First-principles data

When CuFe₂(AsO₄)₂(OH)₂ (P1̄) is calculated with r²SCAN+U, the H–O nearest-neighbor distance is 0.97 angstrom, the As–O nearest-neighbor distance is 1.67 angstrom, the Fe–O nearest-neighbor distance is 1.91 angstrom and the Cu–O nearest-neighbor distance is 1.94 angstrom.